KZnSb in P-6m2 by HSEsol -> magnetic moment 0.00 μB/formula unit
Ta2FeCo2 in Immm, no. 71 by SCAN+rVV10 (remark: another spin order may be lower) -> magnetic moment 2.94 μB/formula unit
Ta5SnSi2 in Fmmm, no. 69 by r2SCAN -> magnetic moment 0.00 μB/formula unit
Mg2MnO3 in P-3m1, no. 164 by r²SCAN+U -> magnetic moment 0.00 μB/formula unit